Sb2SeTe2 (C2/m)
functional: PET-OMAD-S+D3(BJ) (machine-learned potential)
unit cell volume: 562.4 Å³
number of atoms in the cell: 20

orthorhombic TiCdO3 (#33)
functional: HSE06
unit cell volume: 219.8 Å³
number of atoms in the cell: 20

TiTaSe (P4/nmm)
functional: vdW-DF-cx
unit cell volume (6 atoms): 107.5 Å³
volume per atom: 17.91 Å³

triclinic CdRbSbBr3Cl3 (#1)
functional: BLYP
unit cell volume: 355.7 Å³
number of atoms in the cell: 9

tetragonal Zn3SnS4 (#123)
functional: PET-OMat-S (machine-learned potential)
unit cell volume (8 atoms): 150.7 Å³
volume per atom: 18.83 Å³

orthorhombic AlVTa (#74)
functional: r²SCAN
unit cell volume (12 atoms): 185.2 Å³
volume per atom: 15.43 Å³

rhombohedral Sn4PdAu2 (#166)
functional: PBEsol
unit cell volume (hexagonal axes): 474.4 Å³
number of atoms in the cell: 21

tetragonal SnCdSb2 (#122)
functional: r²SCAN
unit cell volume (16 atoms): 559.7 Å³

FeB-type MnB
functional: PBEsol
unit cell volume: 64.56 Å³
number of formula units Z: 4

orthorhombic RbBF4 (#63)
functional: r²SCAN
unit cell volume: 432.2 Å³
number of atoms in the cell: 24
volume per atom: 18.01 Å³

monoclinic CuNa2F4 (#14)
functional: PBEsol
unit cell volume: 171.9 Å³
number of formula units Z: 2

CdZnS2 (P3m1)
functional: r²SCAN
unit cell volume: 268.6 Å³
number of atoms in the cell: 12
volume per atom: 22.38 Å³